Calculated properties

formula & space group & theory & result \\
\hline
Ag1 Pd8 Sr3 & R3m & r²SCAN & unscreened intraband plasma energy 3.14 eV; lowest unscreened intraband plasma energy over electric-field directions 2.79 eV; first (lowest) plasmon energy 8.80 eV; −Re(ε)/Im(ε) at a wavelength of 633 nm 0.28; α_s (opaque sample) 43 %; luminous transmittance T_lum for a 10 nm thin film 30 % \\
Ca3Mg9Pd2 & Immm & r²SCAN & unscreened intraband plasma energy 4.94 eV; lowest unscreened intraband plasma energy over electric-field directions 4.87 eV; first (lowest) plasmon energy 10.47 eV; −Re(ε)/Im(ε) at a wavelength of 633 nm 2.1; α_s (opaque sample) 19 %; luminous transmittance T_lum for a 10 nm thin film 45 % \\
LaY4Au5 & P4/mmm & r²SCAN & unscreened intraband plasma energy 4.79 eV; lowest unscreened intraband plasma energy over electric-field directions 3.29 eV; first (lowest) plasmon energy 11.95 eV; −Re(ε)/Im(ε) at a wavelength of 633 nm 0.49; α_s (opaque sample) 38 %; luminous transmittance T_lum for a 10 nm thin film 46 % \\
Ni1 Ta2 Te6 & C2/m & r2SCAN+rVV10 & unscreened intraband plasma energy 1.82 eV; lowest unscreened intraband plasma energy over electric-field directions 0.56 eV; first (lowest) plasmon energy 18.14 eV; α_s (opaque sample) 59 %; luminous transmittance T_lum for a 10 nm thin film 37 %; spectral width of the indefinite-permittivity range 0.02 eV \\
CoPtSn4 & P4/mmm & r²SCAN & unscreened intraband plasma energy 4.84 eV; lowest unscreened intraband plasma energy over electric-field directions 4.33 eV; first (lowest) plasmon energy 14.83 eV; α_s (opaque sample) 42 %; luminous transmittance T_lum for a 10 nm thin film 18 %; spectral width of the indefinite-permittivity range 0.00 eV \\
La1 Mg1 Si1 & C2/m & r²SCAN & unscreened intraband plasma energy 2.23 eV; lowest unscreened intraband plasma energy over electric-field directions 1.66 eV; first (lowest) plasmon energy 12.81 eV; α_s (opaque sample) 47 %; luminous transmittance T_lum for a 10 nm thin film 24 %; spectral width of the indefinite-permittivity range 0.00 eV \\
Cu2 In1 Zr2 & P4/mbm & r²SCAN & unscreened intraband plasma energy 2.57 eV; lowest unscreened intraband plasma energy over electric-field directions 2.04 eV; first (lowest) plasmon energy 14.70 eV; α_s (opaque sample) 45 %; luminous transmittance T_lum for a 10 nm thin film 20 %; spectral width of the indefinite-permittivity range 0.00 eV \\
Pt5ZnTe & P4/mmm & r²SCAN & unscreened intraband plasma energy 2.55 eV; lowest unscreened intraband plasma energy over electric-field directions 2.41 eV; first (lowest) plasmon energy 22.96 eV; −Re(ε)/Im(ε) at a wavelength of 633 nm 0.50; α_s (opaque sample) 31 %; luminous transmittance T_lum for a 10 nm thin film 15 % \\
Bi3 Mg8 Rh2 & Cmmm & r²SCAN & unscreened intraband plasma energy 3.29 eV; lowest unscreened intraband plasma energy over electric-field directions 2.08 eV; first (lowest) plasmon energy 12.92 eV; −Re(ε)/Im(ε) at a wavelength of 633 nm 0.12; α_s (opaque sample) 42 %; luminous transmittance T_lum for a 10 nm thin film 25 % \\
Au5 Rh1 Sc6 & Cmmm & r²SCAN & unscreened intraband plasma energy 4.79 eV; lowest unscreened intraband plasma energy over electric-field directions 4.20 eV; first (lowest) plasmon energy 12.05 eV; −Re(ε)/Im(ε) at a wavelength of 633 nm 0.64; α_s (opaque sample) 40 %; luminous transmittance T_lum for a 10 nm thin film 60 % \\
Ge2 Pt1 & Pnnm & r²SCAN & unscreened intraband plasma energy 4.35 eV; lowest unscreened intraband plasma energy over electric-field directions 3.83 eV; α_s (opaque sample) 50 %; luminous transmittance T_lum for a 10 nm thin film 28 %; avg. Im ε_inter for λ from 800 to 2500 nm 22 \\
Ge2 In3 Ni1 Sr3 & P-62m & r²SCAN & unscreened intraband plasma energy 2.83 eV; lowest unscreened intraband plasma energy over electric-field directions 2.48 eV; first (lowest) plasmon energy 11.91 eV; −Re(ε)/Im(ε) at a wavelength of 633 nm 0.05; α_s (opaque sample) 46 %; luminous transmittance T_lum for a 10 nm thin film 22 % \\
Sr2Zn4In3Ga & P-4m2 & r²SCAN & unscreened intraband plasma energy 5.83 eV; lowest unscreened intraband plasma energy over electric-field directions 5.52 eV; first (lowest) plasmon energy 11.30 eV; −Re(ε)/Im(ε) at a wavelength of 633 nm 0.40; α_s (opaque sample) 35 %; luminous transmittance T_lum for a 10 nm thin film 29 % \\
Mg2Pd3Al2 & R-3m & r²SCAN & unscreened intraband plasma energy 5.77 eV; lowest unscreened intraband plasma energy over electric-field directions 5.27 eV; first (lowest) plasmon energy 15.65 eV; −Re(ε)/Im(ε) at a wavelength of 633 nm 1.2; α_s (opaque sample) 30 %; luminous transmittance T_lum for a 10 nm thin film 37 % \\
Al1 Ga5 & I4/mcm & r²SCAN & unscreened intraband plasma energy 8.43 eV; lowest unscreened intraband plasma energy over electric-field directions 7.65 eV; first (lowest) plasmon energy 13.83 eV; −Re(ε)/Im(ε) at a wavelength of 633 nm 1.8; α_s (opaque sample) 12 %; luminous transmittance T_lum for a 10 nm thin film 9 % \\
Yb2Cu2Al & Immm & r²SCAN & unscreened intraband plasma energy 3.57 eV; lowest unscreened intraband plasma energy over electric-field directions 3.27 eV; first (lowest) plasmon energy 13.33 eV; −Re(ε)/Im(ε) at a wavelength of 633 nm 0.86; α_s (opaque sample) 30 %; luminous transmittance T_lum for a 10 nm thin film 30 % \\
AuBi2 & P-3m1 & r2SCAN+rVV10 & unscreened intraband plasma energy 7.53 eV; lowest unscreened intraband plasma energy over electric-field directions 6.76 eV; first (lowest) plasmon energy 10.45 eV; −Re(ε)/Im(ε) at a wavelength of 633 nm 1.2; α_s (opaque sample) 16 %; luminous transmittance T_lum for a 10 nm thin film 16 % \\
AgPtSe4 & Imma & r2SCAN+rVV10 & unscreened intraband plasma energy 1.89 eV; lowest unscreened intraband plasma energy over electric-field directions 0.74 eV; first (lowest) plasmon energy 18.02 eV; α_s (opaque sample) 60 %; luminous transmittance T_lum for a 10 nm thin film 26 %; spectral width of the indefinite-permittivity range 0.31 eV \\
Cu3 La2 Rh1 Sb4 & P-4m2 & r²SCAN & unscreened intraband plasma energy 3.92 eV; lowest unscreened intraband plasma energy over electric-field directions 2.63 eV; first (lowest) plasmon energy 14.20 eV; −Re(ε)/Im(ε) at a wavelength of 633 nm 0.11; α_s (opaque sample) 43 %; luminous transmittance T_lum for a 10 nm thin film 28 % \\
Co3 Hf2 Ni1 & R-3m & r²SCAN & unscreened intraband plasma energy 3.41 eV; first (lowest) plasmon energy 16.23 eV; −Re(ε)/Im(ε) at a wavelength of 633 nm 0.10; α_s (opaque sample) 38 %; luminous transmittance T_lum for a 10 nm thin film 16 %; spectral width of the indefinite-permittivity range 0.00 eV \\
Ba1 Mg2 Ni1 & Cmcm & r²SCAN & unscreened intraband plasma energy 3.59 eV; lowest unscreened intraband plasma energy over electric-field directions 2.85 eV; first (lowest) plasmon energy 9.13 eV; −Re(ε)/Im(ε) at a wavelength of 633 nm 0.34; α_s (opaque sample) 38 %; luminous transmittance T_lum for a 10 nm thin film 30 % \\
Ag1 Ir3 La2 Sb4 & P-4m2 & r²SCAN & unscreened intraband plasma energy 3.74 eV; lowest unscreened intraband plasma energy over electric-field directions 2.46 eV; first (lowest) plasmon energy 15.24 eV; α_s (opaque sample) 50 %; luminous transmittance T_lum for a 10 nm thin film 35 %; spectral width of the indefinite-permittivity range 0.00 eV \\
Ba2NiTaO6 & Fm-3m & r2SCAN+U & unscreened intraband plasma energy 2.62 eV; first (lowest) plasmon energy 1.77 eV; width of the transparency window above the plasmon 2.34 eV; α_s (opaque sample) 70 %; luminous transmittance T_lum for a 10 nm thin film 94 %; avg. Im ε_inter for λ from 800 to 2500 nm 6.0 \\
Ca2NiIn3 & Pmm2 & r²SCAN & unscreened intraband plasma energy 4.79 eV; lowest unscreened intraband plasma energy over electric-field directions 3.88 eV; first (lowest) plasmon energy 3.08 eV; width of the transparency window above the plasmon 0.00 eV; −Re(ε)/Im(ε) at a wavelength of 633 nm 0.36; α_s (opaque sample) 38 % \\
Co1 Pt1 W2 & I4/mmm & r²SCAN & unscreened intraband plasma energy 5.31 eV; lowest unscreened intraband plasma energy over electric-field directions 4.00 eV; first (lowest) plasmon energy 15.56 eV; −Re(ε)/Im(ε) at a wavelength of 633 nm 0.16; α_s (opaque sample) 35 %; luminous transmittance T_lum for a 10 nm thin film 17 % \\
Au1 S1 Zr3 & Cmcm & r²SCAN & unscreened intraband plasma energy 2.85 eV; lowest unscreened intraband plasma energy over electric-field directions 1.90 eV; −Re(ε)/Im(ε) at a wavelength of 633 nm 0.11; α_s (opaque sample) 43 %; luminous transmittance T_lum for a 10 nm thin film 25 %; avg. Im ε_inter for λ from 800 to 2500 nm 35 \\
Mo1 Pt1 Ti3 & Cmcm & r²SCAN & unscreened intraband plasma energy 3.24 eV; lowest unscreened intraband plasma energy over electric-field directions 1.78 eV; first (lowest) plasmon energy 14.01 eV; α_s (opaque sample) 37 %; luminous transmittance T_lum for a 10 nm thin film 12 %; spectral width of the indefinite-permittivity range 0.00 eV \\
Al1 Pt6 Sn1 & P4/mmm & r²SCAN & unscreened intraband plasma energy 2.81 eV; lowest unscreened intraband plasma energy over electric-field directions 2.72 eV; first (lowest) plasmon energy 18.79 eV; α_s (opaque sample) 41 %; luminous transmittance T_lum for a 10 nm thin film 11 %; spectral width of the indefinite-permittivity range 0.00 eV \\
CaZnGa & P63/mmc & r²SCAN & unscreened intraband plasma energy 4.62 eV; lowest unscreened intraband plasma energy over electric-field directions 3.76 eV; first (lowest) plasmon energy 12.36 eV; −Re(ε)/Im(ε) at a wavelength of 633 nm 0.41; α_s (opaque sample) 36 %; luminous transmittance T_lum for a 10 nm thin film 28 % \\
C3 Ti1 Zr2 & P-3m1 & r²SCAN & unscreened intraband plasma energy 3.46 eV; first (lowest) plasmon energy 16.79 eV; α_s (opaque sample) 51 %; luminous transmittance T_lum for a 10 nm thin film 30 %; spectral width of the indefinite-permittivity range 0.00 eV; avg. Im ε_inter for λ from 800 to 2500 nm 26 \\
B1 Hf6 Sb2 & P-62m & r²SCAN & unscreened intraband plasma energy 2.42 eV; lowest unscreened intraband plasma energy over electric-field directions 1.18 eV; first (lowest) plasmon energy 18.02 eV; α_s (opaque sample) 46 %; luminous transmittance T_lum for a 10 nm thin film 21 %; spectral width of the indefinite-permittivity range 0.16 eV \\
Ag4 Ca3 Sr3 & Amm2 & r²SCAN & unscreened intraband plasma energy 3.03 eV; lowest unscreened intraband plasma energy over electric-field directions 2.89 eV; first (lowest) plasmon energy 4.47 eV; width of the transparency window above the plasmon 0.00 eV; −Re(ε)/Im(ε) at a wavelength of 633 nm 1.4; α_s (opaque sample) 29 % \\